{"formula": "Sc2S3", "sg": "R-3c", "xc": "r2SCAN+rVV10", "conventional cell volume (hexagonal axes) [Å³]": 629.7, "number of formula units Z": 6}
{"formula": "Hg4SSe3", "sg": "#38", "xc": "Stillinger-Weber (force field)", "conventional cell volume [Å³]": 437.5, "number of formula units Z": 2}
{"formula": "Y2Cu2Sn", "sg": "Cmmm", "xc": "DFT (r2SCAN)", "volume of the conventional unit cell (Z = 2) [Å³]": 212.3}
{"formula": "NbAl5", "sg": "#8", "xc": "DFT (r2SCAN)", "conventional cell volume [Å³]": 194.4, "number of formula units Z": 2, "volume per atom [Å³]": 16.20}